Simulation summary

| Crystal | Space group | Method | Remark | Result |
|---|---|---|---|---|
| NbVCAs | P-3m1, no. 164 | DFT (r2SCAN) | - | energy above hull 52 meV/atom; cohesive energy 6.05 eV/atom; states at Fermi level 0.46 per eV per atom; unenhanced Sommerfeld coefficient 4.32 mJ/(mol K²); density 7.32 g/cm³ |
| a-C34H17N19Si30 (density 2.119 g/cm³) | - | r²SCAN+rVV10 | a learned potential made the glass | vibrational entropy at 300 K 1.186 k_B per atom; zero-point energy 143 meV/atom |
| Pb2SSe | R-3m, no. 166 | DFT (r2SCAN) | - | entropy at 298.15 K 194.12 J/(mol K) |
| HfTiC2 | P4/mmm, no. 123 | DFT-PBEsol | - | entropy at 298.15 K 65.20 J/(mol K) |
| Co3Cu2AgIn2 | R3m, no. 160 | PBEsol+DMFT | - | electronic heat capacity coefficient γ 45.560 mJ/(mol K²) |
| LiNi3Cl8 | C2/m, no. 12 | r²SCAN+U+rVV10 | - | energy above hull 57 meV/atom; states at Fermi level 0.63 per eV per atom; unenhanced Sommerfeld coefficient 17.9 mJ/(mol K²); density 3.29 g/cm³ |
| Ni3Pt2Au | P4/mmm, no. 123 | DFT (r2SCAN) | - | energy above hull 52 meV/atom; cohesive energy 4.83 eV/atom; states at Fermi level 1.06 per eV per atom; unenhanced Sommerfeld coefficient 15.00 mJ/(mol K²); density 15.74 g/cm³; formation energy with spin-orbit coupling -0.047 eV/atom |
| CaLa5Mg6 | Cmmm, no. 65 | DFT (r2SCAN) | - | energy above hull 10 meV/atom; cohesive energy 2.78 eV/atom; states at Fermi level 1.00 per eV per atom; unenhanced Sommerfeld coefficient 28.2 mJ/(mol K²); density 3.86 g/cm³ |
| CsUO3F | P21/m, no. 11 | DFT (r2SCAN) | - | vibrational entropy (50 K) 28.2 J/(mol K); vibrational entropy (100 K) 69.0 J/(mol K); vibrational entropy (200 K) 133.8 J/(mol K); vibrational entropy (298 K) 181.2 J/(mol K); vibrational entropy (600 K) 275.4 J/(mol K); vibrational entropy (1000 K) 349.2 J/(mol K) |
| Na4Np3TiS8 | R-3m | DFT (r2SCAN) | - | energy above hull 30 meV/atom; cohesive energy 4.67 eV/atom; states at Fermi level 0.05 per eV per atom; unenhanced Sommerfeld coefficient 2.1 mJ/(mol K²); density 5.06 g/cm³; formation energy with spin-orbit coupling -1.781 eV/atom |
| Co3Ni3Si2 | R3m | DFT (r2SCAN) | - | energy above hull 97 meV/atom; cohesive energy 4.95 eV/atom; states at Fermi level 0.87 per eV per atom; unenhanced Sommerfeld coefficient 16.32 mJ/(mol K²); density 7.98 g/cm³ |
| Nb3Zn2N | P4132, no. 213 | DFT (r2SCAN) | - | energy above hull 0.0 meV/atom; cohesive energy 5.18 eV/atom; states at Fermi level 0.20 per eV per atom; unenhanced Sommerfeld coefficient 2.82 mJ/(mol K²); density 8.28 g/cm³ |